DFT results

Q: What does r²SCAN give for NiPd4Pt3 (I4/mmm)?
A: The formation energy relative to the convex hull is 35 meV/atom, the E_coh is 4.80 eV per atom, the total DOS at the Fermi energy is 1.12 per eV per atom, the unrenormalized Sommerfeld coefficient γ0 is 21.12 mJ/(mol K²), the density is 15.16 g/cm^3 and the formation energy per atom including spin-orbit coupling is -0.039 eV per atom.

Q: What does r²SCAN give for pyrite-type RuS2 (Pa-3)?
A: The S_vib at 50 K is 1.2 J/(mol K), the S_vib at 100 K is 9.3 J/(mol K), the S_vib at 200 K is 34.5 J/(mol K), the S_vib at 298 K is 57.0 J/(mol K), the S_vib at 600 K is 104.4 J/(mol K) and the S_vib at 1000 K is 141.3 J/(mol K).
In the lab, it shows a standard entropy of 54.4 J/(mol K) (pyrite type, 298 K).

Q: What does r²SCAN give for Zr₅Au₃ intermetallic (P6₃/mcm, No. 193)?
A: The formation energy relative to the convex hull is 27 meV/atom, the E_coh is 5.30 eV per atom, the total DOS at the Fermi energy is 0.85 per eV per atom, the unrenormalized Sommerfeld coefficient γ0 is 16.00 mJ/(mol K²), the density is 10.44 g/cm^3 and the formation energy per atom including spin-orbit coupling is -0.509 eV per atom.

Task: estimate the r²SCAN result for LaBS3 (P21/m).
Answer: S_vib at 50 K 18.5 J/(mol K), S_vib at 100 K 51.5 J/(mol K), S_vib at 200 K 104.5 J/(mol K), S_vib at 298 K 142.5 J/(mol K), S_vib at 600 K 220.0 J/(mol K) and S_vib at 1000 K 281.0 J/(mol K)

Q: What does PBEsol+DMFT give for cobalt bismuth oxide (Co₂BiO₆) (P3̄1m, No. 162)?
A: The electronic heat capacity coefficient is 45.486 mJ/(mol K²).

Q: What does r²SCAN give for TaNiVS4 (Imma)?
A: The formation energy relative to the convex hull is 56 meV/atom, the E_coh is 5.19 eV per atom, the total DOS at the Fermi energy is 0.31 per eV per atom, the unrenormalized Sommerfeld coefficient γ0 is 5.18 mJ/(mol K²), the density is 5.75 g/cm^3 and the formation energy per atom including spin-orbit coupling is -1.027 eV per atom.

Q: What does r²SCAN give for Heusler AlCo₂Zr?
A: The S_vib at 50 K is 4.4 J/(mol K), the S_vib at 100 K is 24.4 J/(mol K), the S_vib at 200 K is 70.4 J/(mol K), the S_vib at 298 K is 104.8 J/(mol K), the S_vib at 600 K is 170.8 J/(mol K) and the S_vib at 1000 K is 221.2 J/(mol K).

Q: What does r²SCAN give for Al₂Ni₂PtRhTi₂ (P4̄m2, No. 115)?
A: The formation energy relative to the convex hull is 30 meV/atom, the E_coh is 5.45 eV per atom, the total DOS at the Fermi energy is 0.36 per eV per atom, the unrenormalized Sommerfeld coefficient γ0 is 6.80 mJ/(mol K²), the density is 8.58 g/cm^3 and the formation energy per atom including spin-orbit coupling is -0.827 eV per atom.

Task: estimate the r²SCAN result for ordered Mg₀.₅Zn₀.₅Au (Fm3̄m, No. 225).
Answer: formation energy relative to the convex hull 0.0 meV/atom, E_coh 2.93 eV per atom, total DOS at the Fermi energy 0.24 per eV per atom, unrenormalized Sommerfeld coefficient γ0 1.12 mJ/(mol K²), density 12.22 g/cm^3 and formation energy per atom including spin-orbit coupling -0.432 eV per atom

Task: estimate the r2SCAN+U result for CaLa3Mn4O12 (Pm).
Answer: formation energy relative to the convex hull 0.0 meV/atom, total DOS at the Fermi energy 0.09 per eV per atom, unrenormalized Sommerfeld coefficient γ0 4.2 mJ/(mol K²) and density 6.17 g/cm^3

Q: What does r2SCAN+rVV10 give for K₂P₂Si (Ibam, No. 72)?
A: The S_vib at 50 K is 17.5 J/(mol K), the S_vib at 100 K is 54.0 J/(mol K), the S_vib at 200 K is 113.5 J/(mol K), the S_vib at 298 K is 156.0 J/(mol K), the S_vib at 600 K is 238.0 J/(mol K) and the S_vib at 1000 K is 300.5 J/(mol K).

Task: estimate the r²SCAN result for Ca2Pt6AlB (R-3m).
Answer: formation energy relative to the convex hull 91 meV/atom, E_coh 5.67 eV per atom, total DOS at the Fermi energy 0.38 per eV per atom, unrenormalized Sommerfeld coefficient γ0 9.0 mJ/(mol K²), density 12.13 g/cm^3 and formation energy per atom including spin-orbit coupling -0.828 eV per atom

Q: What does r²SCAN give for La₅Al intermetallic (Cmmm, No. 65)?
A: The formation energy relative to the convex hull is 62 meV/atom, the E_coh is 3.99 eV per atom, the total DOS at the Fermi energy is 1.17 per eV per atom, the unrenormalized Sommerfeld coefficient γ0 is 16.50 mJ/(mol K²) and the density is 6.06 g/cm^3.

Q: What does r²SCAN give for Ni₂AuZn₄ intermetallic (I4/mmm, No. 139)?
A: The formation energy relative to the convex hull is 107 meV/atom, the E_coh is 2.79 eV per atom, the total DOS at the Fermi energy is 0.37 per eV per atom, the unrenormalized Sommerfeld coefficient γ0 is 6.09 mJ/(mol K²), the density is 9.56 g/cm^3 and the formation energy per atom including spin-orbit coupling is -0.134 eV per atom.

Task: estimate the r²SCAN result for calcium copper germanide (CaCu₉Ge₄) (I4/mcm, No. 140).
Answer: formation energy relative to the convex hull 0.0 meV/atom, E_coh 3.91 eV per atom, total DOS at the Fermi energy 0.19 per eV per atom, unrenormalized Sommerfeld coefficient γ0 6.2 mJ/(mol K²) and density 7.60 g/cm^3

Q: What does r²SCAN give for TiNi₃Zn₂ intermetallic (P3̄m1, No. 164)?
A: The formation energy relative to the convex hull is 16 meV/atom, the E_coh is 3.94 eV per atom, the total DOS at the Fermi energy is 0.53 per eV per atom, the unrenormalized Sommerfeld coefficient γ0 is 7.56 mJ/(mol K²) and the density is 8.14 g/cm^3.

Q: What does PBEsol+DMFT give for ZrCoGa intermetallic (P6̄2m, No. 189)?
A: The electronic heat capacity coefficient is 5.979 mJ/(mol K²).

Q: What does r²SCAN give for Ti₂Fe intermetallic (Cmcm, No. 63)?
A: The formation energy relative to the convex hull is 34 meV/atom, the E_coh is 4.80 eV per atom, the total DOS at the Fermi energy is 0.71 per eV per atom, the unrenormalized Sommerfeld coefficient γ0 is 5.04 mJ/(mol K²) and the density is 5.83 g/cm^3.

Task: estimate the r²SCAN result for TaNi₂Cu intermetallic (Pmmn, No. 59).
Answer: formation energy relative to the convex hull 33 meV/atom, E_coh 5.50 eV per atom, total DOS at the Fermi energy 0.53 per eV per atom, unrenormalized Sommerfeld coefficient γ0 5.00 mJ/(mol K²), density 12.2 g/cm^3 and formation energy per atom including spin-orbit coupling -0.214 eV per atom

Task: estimate the r²SCAN result for Ti₂Pd₂Zn₃ intermetallic (C2/m, No. 12).
Answer: formation energy relative to the convex hull 74 meV/atom, E_coh 3.55 eV per atom, total DOS at the Fermi energy 0.35 per eV per atom, unrenormalized Sommerfeld coefficient γ0 5.67 mJ/(mol K²) and density 7.87 g/cm^3

Task: estimate the r²SCAN result for lithium nickel neptunium sulfide (LiNiNpS₃) (P2₁/m, No. 11).
Answer: formation energy relative to the convex hull 68 meV/atom, E_coh 4.62 eV per atom, total DOS at the Fermi energy 0.37 per eV per atom, unrenormalized Sommerfeld coefficient γ0 5.16 mJ/(mol K²), density 5.14 g/cm^3 and formation energy per atom including spin-orbit coupling -1.363 eV per atom

Q: What does r²SCAN give for yttrium cobalt indium carbide (Y₂Co₂In₂C) (C2/m, No. 12)?
A: The formation energy relative to the convex hull is 114 meV/atom, the E_coh is 4.62 eV per atom, the total DOS at the Fermi energy is 0.46 per eV per atom, the unrenormalized Sommerfeld coefficient γ0 is 7.63 mJ/(mol K²) and the density is 6.72 g/cm^3.

Task: estimate the PBEsol, harmonic result for holmium iron germanide (Ho₃Fe₄Ge₄) (Immm, No. 71).
Answer: ratio of upper to lower edge frequency of the lowest phonon band gap (PBEsol, 1 if no gap) 1, PBEsol zero-point energy 30.4 meV/atom and PBEsol vibrational entropy S_vib at 298 K 375 J/(mol K)

Q: What does r2SCAN+rVV10 give for yttrium aluminum selenide (YAlSe₃) (Pm, No. 6)?
A: The isochoric molar heat capacity at 50 K is 40.0 J/(mol K), the isochoric molar heat capacity at 100 K is 77.5 J/(mol K), the isochoric molar heat capacity at 200 K is 106.5 J/(mol K), the isochoric molar heat capacity at 298 K is 115.5 J/(mol K), the isochoric molar heat capacity at 600 K is 122.5 J/(mol K) and the isochoric molar heat capacity at 1000 K is 124.0 J/(mol K).